Within PET-OMat-S (machine-learned potential), VCr7 [P4/mmm] is found to have a unit-cell volume (8 atoms) of 93.80 Å³.

Within revPBE, MoSi2-type Ti2Pd [I4/mmm] is found to have a unit-cell volume of 98.94 Å³, a number of atoms in the cell of 6 and a volume per atom of 16.49 Å³.

Gd<sub>2</sub>Ge<sub>2</sub>Mg [P4/mbm, #127] was studied in SevenNet-0 (machine-learned potential), where its unit-cell volume (10 atoms) equals 232.0 Å³.

chalcopyrite BeSiAs2 [I-42d] was studied in r2SCAN, where its unit-cell volume (16 atoms) equals 302.9 Å³.

CuFeRh<sub>4</sub>Se<sub>8</sub> [F-43m, #216] was studied in r2SCAN, where its unit-cell volume (Z = 4) equals 1109 Å³.

Within PBE, DyFe10Re2 [#71] is found to have a unit-cell volume of 340.6 Å³ and a number of atoms in the cell of 26.

NbO<sub>6</sub>Pb<sub>2</sub>Ti [R3m, #160] was studied in r2SCAN, where its unit-cell volume (hexagonal axes, 30 atoms) equals 385.8 Å³.

In<sub>2</sub>O<sub>5</sub>Sn<sub>2</sub> [P2/c, #13] was studied in r2SCAN+rVV10, where its unit-cell volume (18 atoms) equals 294.1 Å³.

Within rev-vdW-DF2, Sb<sub>2</sub>Sc<sub>4</sub>Se<sub>9</sub> [Cm, #8] is found to have a unit-cell volume (Z = 2) of 750.8 Å³.

Within GFN1-xTB (tight binding), Nb15Co [Cmmm] is found to have a unit-cell volume of 590.4 Å³, a number of atoms in the cell of 32 and a volume per atom of 18.45 Å³.

SnGe2 [I41/amd] was studied in LDA, where its unit-cell volume (Z = 4) equals 305.3 Å³ and its volume per atom equals 25.44 Å³.

Within PBE, K2S2O7 [Cm] is found to have a unit-cell volume of 412.3 Å³, a number of formula units Z of 2 and a volume per atom of 18.74 Å³.

AuGe<sub>4</sub>Rb<sub>3</sub> [Pmmn, #59] was studied in HSE06, where its unit-cell volume equals 542.4 Å³ and its number of formula units Z equals 2.

Within PBEsol, Cu2AuIn [P4/mmm] is found to have a unit-cell volume (Z = 1) of 60.15 Å³.

Within r2SCAN, CuRh<sub>2</sub>Ti [P4/mmm, #123] is found to have a unit-cell volume (Z = 1) of 53.74 Å³.

Within PET-OMat-S (machine-learned potential), Al<sub>4</sub>NP<sub>2</sub>Sb [P3m1, #156] is found to have a unit-cell volume (8 atoms) of 159.4 Å³.

C22H32O4 [P-1] was studied in r2SCAN+D3(BJ), where its unit-cell volume equals 462.3 Å³ and its number of atoms in the cell equals 58.

S<sub>7</sub>SeW<sub>4</sub> [Cm, #8] was studied in HSE06+D3(BJ), where its unit-cell volume equals 408.9 Å³ and its number of formula units Z equals 2.

ScZr3Al12 [P4mm] was studied in r2SCAN, where its unit-cell volume (Z = 1) equals 276.0 Å³.

Within HSE06+D3, Ir4Se3SF4 [R3m] is found to have a unit-cell volume (hexagonal axes) of 613.9 Å³ and a number of atoms in the cell of 36.

Within r2SCAN+rVV10, IrSe<sub>5</sub>Y<sub>2</sub> [C2/m, #12] is found to have a unit-cell volume (32 atoms) of 726.1 Å³.

TiSn2O6 [P42/mnm] was studied in r2SCAN, where its unit-cell volume (Z = 2) equals 207.9 Å³.

Co<sub>5</sub>Fe [P4/mmm, #123] was studied in r2SCAN, where its unit-cell volume equals 65.94 Å³, its number of formula units Z equals 1 and its volume per atom equals 10.99 Å³.

Within r2SCAN+rVV10, O<sub>7</sub>RuTeTi [P2<sub>1</sub>2<sub>1</sub>2<sub>1</sub>, #19] is found to have a unit-cell volume (40 atoms) of 436.0 Å³.

AgCuSn<sub>2</sub> [P4/mmm, #123] was studied in WC, where its unit-cell volume equals 78.93 Å³ and its number of formula units Z equals 1.

Within r2SCAN+U, Cr<sub>3</sub>F<sub>4</sub>O<sub>2</sub> [P2<sub>1</sub>/c, #14] is found to have a unit-cell volume (Z = 2) of 200.9 Å³ and a volume per atom of 11.16 Å³.

Within r2SCAN, Ge<sub>4</sub>S<sub>3</sub>Te [C2/m, #12] is found to have a unit-cell volume (16 atoms) of 344.9 Å³ and a volume per atom of 21.55 Å³.

Within PBE, Ni<sub>3</sub>Pb<sub>2</sub>PtSi<sub>2</sub> [Pm, #6] is found to have a unit-cell volume (Z = 1) of 132.7 Å³ and a volume per atom of 16.59 Å³.

Within PET-OMat-S (machine-learned potential), Bi<sub>4</sub>Pt<sub>3</sub>Te<sub>2</sub> [P31m, #157] is found to have a unit-cell volume (Z = 1) of 248.1 Å³ and a volume per atom of 27.57 Å³.

Within r2SCAN, LiLu4MgPt4Bi5 [P3m1] is found to have a unit-cell volume of 370.1 Å³, a number of formula units Z of 1 and a volume per atom of 24.67 Å³.

Within r2SCANh, As<sub>2</sub>Ca<sub>3</sub>In<sub>3</sub>Mg<sub>3</sub>SbSi<sub>3</sub> [P31m, #157] is found to have a unit-cell volume (Z = 1) of 369.3 Å³.

Within PET-OMat-S (machine-learned potential), Ca<sub>2</sub>HfSb<sub>4</sub>Zr [P2/m, #10] is found to have a unit-cell volume (8 atoms) of 225.9 Å³.